calcium selenogallate (CaGa2Se4) (#66)
functional: HSE06 hybrid DFT
ε∞: 6.16
real part of the refractive index: 2.48
refractive index anisotropy (Δn): 0.319
normal-incidence reflectance below the band gap: 0.181
electronic polarisability: 26.3 Å³ per formula unit

Ti3MoN4 (Pm-3m)
functional: r2SCAN meta-GGA
Fermi-level density of states: 0.56 per eV per atom

TiNb3O6 (#148)
functional: G₀W₀@r²SCAN, with spin-orbit coupling where it matters, averaged at 300 K, over all directions
mean G₀W₀ electron effective mass: 3.21 mₑ

Ba2RuRhGe2 (#115)
functional: r²SCAN+rVV10
formation energy from the elements: -0.63 eV/atom

NaAg2PuCl6 (#148)
functional: r²SCAN+rVV10
μ_Pu: 4.71 μB

In4NAs3 (#115), neutral N self-interstitial (N_{i}), 32-site supercell
functional: r2SCAN meta-GGA
total spin magnetic moment of the cell: 0.926 μB
largest local magnetic moment (spin contribution): 0.209 μB

CsAuP2S7 (C2/c)
functional: r²SCAN+rVV10
valence-band hole effective mass at an angle of 9° to c: 3.0 mₑ
hole effective mass at 9° from the normal to the bc plane: 12 mₑ
m*h,b: 16 mₑ

ScPt4Al (#139)
functional: r2SCAN meta-GGA
volume: 15.4 A^3/atom

ScSnTaO6 (#102)
functional: r2SCAN meta-GGA
Froehlich coupling parameter of the electron polaron: 2.44
polaron binding energy for electrons: 208 meV
electron-polaron mass m_pol: 1.8 mₑ
hole–LO-phonon Fröhlich coupling αh: 3.11
polaron binding energy Ep (holes): 269 meV
polaron mass for holes: 3.6 mₑ

ScZr4Cu (#123)
functional: r2SCAN meta-GGA
volume: 21.6 A^3/atom

Ta3Fe7CoSn (R3m)
functional: r2SCAN meta-GGA
remark: doubtful: it includes the strain energy of another functional's geometry
formation energy from the elements: -0.02 eV/atom

Ni8N (#225), FM spin arrangement
functional: DFT (PBEsol)
net spin moment: 0.25 Bohr magnetons per atom